First-principles data

1. C<sub>12</sub>H<sub>8</sub>Cl<sub>2</sub>MnN<sub>4</sub> (P2<sub>1</sub>/c, No. 14): r2SCAN+rVV10 shifted to the HSE06 gap refractive index at 589 nm (at 19° from a) 1.60, refractive index at 589 nm (along b) 1.83, refractive index at 589 nm (at 19° from c) 2.03
2. Ga<sub>2</sub>CuAgSe<sub>4</sub> (I-4, No. 82), Se interstitial (Se<sub>i</sub>): r2SCAN with HSE06 band edges zero phonon line (electron capture at charge +1) 1.04 eV, relaxation energy (electron capture at charge +1) 0.19 eV, mean phonon energy (electron capture at charge +1) 16 meV, lower bound on the Huang Rhys factor (electron capture at charge +1) 11.8, classical barrier to nonradiative capture (electron capture at charge +1) 0.91 eV, emission peak if radiative (electron capture at charge +1) 0.84 eV
3. Co<sub>3</sub>Mn (Pmmn, No. 59): DFT (r2SCAN) resistivity times mean free path along worst axis 11.4 ×10⁻¹⁶ Ω m², spin polarisation of current 61 %
4. Ta2AlC MAX phase (P63/mmc), Mn substituting for Al, 25% Mn: hybrid DFT (HSE06) density of states within about 0.4 eV of the Fermi level 0.260 states/eV per atom
5. TiCu<sub>3</sub>NaS<sub>4</sub> (P-43m, No. 215): DFT (r2SCAN) electron effective mass 1.70 m_e
6. rutile-type TaO<sub>2</sub>, uniaxial strain ε = +1.5% along [100]: PET-MAD-S 1.6 (machine-learned potential) energy relative to the unstrained cell 1.303 meV/atom, uniaxial stress, positive in tension 2.354 GPa
7. Sn<sub>2</sub>AgRh<sub>5</sub> (Pbam, No. 55): DFT (r2SCAN) bulk modulus 197 GPa
8. Al<sub>2</sub>Ni<sub>9</sub>Te (P4/mmm, No. 123): DFT (r2SCAN) log moment slope with log volume 3.42, hydrostatic bulk modulus 188 GPa
9. CuCa<sub>2</sub>LiO<sub>4</sub> (P4/mmm, No. 123): vdW-DF2 volume 12.5 Å³/atom
10. Zr<sub>2</sub>ScSi<sub>2</sub> (P4/mbm, No. 127): DFT (r2SCAN) spin polarisation of the current, negative for the minority spin 22 %, lowest plasma frequency of any direction 2.41 eV, highest plasma frequency of any direction 2.71 eV, resistivity times mean free path 21.8 10⁻¹⁶ Ω m², resistivity times mean free path, along the best axis 18.9 10⁻¹⁶ Ω m², resistivity times mean free path, along the worst axis 23.7 10⁻¹⁶ Ω m²
11. Cu2(SeH)Se (C2/m): r2SCAN+rVV10 reflectance (450 nm) 18 %, reflectance (550 nm) 14 %, reflectance (633 nm) 11 %, reflectance (650 nm) 12 %
12. GaDy<sub>3</sub>S<sub>6</sub> (Cmc2<sub>1</sub>, No. 36): first-order quasi-harmonic phonons in HSE06 (with r2SCAN's k-mesh correction) volume at 300 K with vibrations by HSE06 23.02 Å³ per atom, share of the positive part of the expansion at 300 K that modes with a negative Grüneisen parameter cancel, by HSE06 0.00 %